Calculated properties

Formula  Symmetry  Method  Remark  Calculated band gap [eV]
HoSeF  Pnma  hybrid DFT (HSE06)  4f levels left out  3.80
tetragonal Zn₂GeS₄  I-42m  DD-RSH-CAM with spin-orbit coupling  -  4.26